Compound & Space group & Method & Result \\
\hline
In1 O4 Sc1 Zn1 & R3m & PBEsol & unit cell volume (hexagonal axes, 21 atoms) 264.7 Å³; volume per atom 12.60 Å³ \\
Ga4AlAs3Sb2 & Cm & PBEsol & unit cell volume (20 atoms) 504.2 Å³ \\
Ga4NPAs2 & Pm & GFN1-xTB (tight binding) & unit cell volume (8 atoms) 164.4 Å³ \\
MnNi5 & P-6m2 & LDA & unit cell volume (Z = 1) 60.25 Å³ \\
Cu1 Ni4 Ta1 & F-43m & PBEsol & unit cell volume 279.2 Å³; number of atoms in the cell 24; volume per atom 11.63 Å³ \\
Be3 Hg1 S2 Se2 & Pmm2 & PBEsol & unit cell volume (Z = 1) 143.3 Å³ \\
IrCo2NiCu4 & P4/mmm & PET-OMat-S (machine-learned potential) & unit cell volume (8 atoms) 94.44 Å³ \\
rock-salt BaSe & Fm-3m & LDA & unit cell volume (Z = 4) 273.7 Å³ \\
Cs1 Na2 Sb1 & Fm-3m & MACE-MPA-0 (machine-learned potential) & unit cell volume 527.6 Å³; number of formula units Z 4; volume per atom 32.98 Å³ \\
F1 Lu1 S1 & R-3m & r²SCAN & unit cell volume (hexagonal axes) 329.3 Å³; number of atoms in the cell 18; volume per atom 18.30 Å³ \\
Cd1 Hg1 Se1 Te1 & P222₁ & Stillinger-Weber (force field) & unit cell volume (8 atoms) 246.3 Å³ \\
hexagonal barium bromide & - & LDA & unit cell volume 282.7 Å³; number of atoms in the cell 9 \\
Ca1 Ga3 Mn2 & Cmcm & PBE & unit cell volume 437.0 Å³; number of atoms in the cell 24; volume per atom 18.21 Å³ \\
B1 H1 La1 Os1 & P4/nmm & r²SCAN & unit cell volume 127.8 Å³; number of atoms in the cell 8 \\
Co4 Fe3 Ir1 & Im-3m & r²SCAN & unit cell volume (Z = 2) 191.2 Å³ \\
K1 La2 Rb1 Te4 & C2/m & PBE & unit cell volume 652.2 Å³; number of atoms in the cell 16 \\